compound	symmetry	theory	result
monoclinic CuCdAlS₃	Cm	r²SCAN	electron effective mass 0.21 m0
Y3Au3Sb4	I-43d	r2SCAN0	net spin moment 0.00 μB per atom